Calculated properties

Task: estimate the DFT-r2SCAN result for tetragonal AgKSe (#129).
Answer: elastic shear modulus 14 GPa and Young's modulus 37 GPa

Task: estimate the DFT-r2SCAN result for orthorhombic GaMoGe (#43).
Answer: elastic shear modulus 104 GPa and Young's modulus 259 GPa

Task: estimate the r²SCAN+rVV10 result for monoclinic BaNbO16I5 (#9).
Answer: elastic shear modulus 21 GPa and Young's modulus 53 GPa

Q: What does DFT-r2SCAN give for ilmenite SnCdO3 (#148)?
A: The elastic shear modulus is 49 GPa and the Young's modulus is 134 GPa.

Q: What does DFT-PBE give for Sc2Zr2NbGa3 (I4/m)?
A: The elastic shear modulus is 51 GPa and the Young's modulus is 131 GPa.

Task: estimate the r²SCAN+rVV10 result for plumboselite (Pb3O2(SeO3)) (Cmc21).
Answer: elastic shear modulus 18 GPa and Young's modulus 48 GPa

Q: What does DFT-PBE give for tetragonal TiGeSb (#129)?
A: The elastic shear modulus is 78 GPa and the Young's modulus is 185 GPa.

Task: estimate the r²SCAN+rVV10 result for Hg2O (C2/c).
Answer: elastic shear modulus 14 GPa and Young's modulus 38 GPa

Task: estimate the DFT-r2SCAN result for hexagonal CuLuGe (#186).
Answer: elastic shear modulus 68 GPa and Young's modulus 169 GPa

Task: estimate the DFT-r2SCAN result for tetragonal W2HfO6 (#136).
Answer: elastic shear modulus 100 GPa and Young's modulus 264 GPa

Task: estimate the DFT-r2SCAN result for GdTa2BeB5 (P63/mmc).
Answer: elastic shear modulus 222 GPa and Young's modulus 507 GPa

Task: estimate the DFT-r2SCAN result for hexagonal Ga3CuNi2Sc3 (#189).
Answer: elastic shear modulus 58 GPa and Young's modulus 150 GPa

Q: What does r²SCAN+rVV10 give for Cs2SrTa2O7 (I4/mmm)?
A: The elastic shear modulus is 55 GPa and the Young's modulus is 136 GPa.

Task: estimate the DFT-r2SCAN result for Cr3AlB2 (Pmm2) (no spin).
Answer: elastic shear modulus 144 GPa and Young's modulus 359 GPa

Q: What does DFT-r2SCAN give for cubic Sn6CuPa2 (#225)?
A: The elastic shear modulus is 7 GPa and the Young's modulus is 21 GPa.

Q: What does DFT-r2SCAN give for ScRu2Al (Fm-3m)?
A: The elastic shear modulus is 74 GPa and the Young's modulus is 196 GPa.